Calculated properties

compound, symmetry, theory, result
rhombohedral Ba3Rh2, R-3, r²SCAN, E_above_hull 63 meV per atom; cohesive energy Ec 3.56 eV per atom; DOS(EF) 0.47 per eV per atom; Sommerfeld constant without mass enhancement 5.50 mJ/(mol K²); density ρ 6.32 g/cm3
orthorhombic Ni6ZnAl5, Cmmm, r²SCAN, E_above_hull 1 meV per atom; cohesive energy Ec 4.55 eV per atom; DOS(EF) 0.43 per eV per atom; Sommerfeld constant without mass enhancement 12.2 mJ/(mol K²); density ρ 6.53 g/cm3
triclinic PtSi3As2, P1, r²SCAN, vibrational contribution to the entropy at 50 K 10.2 J/(mol K); vibrational contribution to the entropy at 100 K 39.6 J/(mol K); vibrational contribution to the entropy at 200 K 100.8 J/(mol K); vibrational contribution to the entropy at 298 K 149.4 J/(mol K); vibrational contribution to the entropy at 600 K 246.0 J/(mol K); vibrational contribution to the entropy at 1000 K 320.4 J/(mol K)
Li4Sm3Ge4, Immm, r²SCAN, vibrational contribution to the entropy at 50 K 36 J/(mol K); vibrational contribution to the entropy at 100 K 114 J/(mol K); vibrational contribution to the entropy at 200 K 243 J/(mol K); vibrational contribution to the entropy at 298 K 337 J/(mol K); vibrational contribution to the entropy at 600 K 517 J/(mol K); vibrational contribution to the entropy at 1000 K 654 J/(mol K)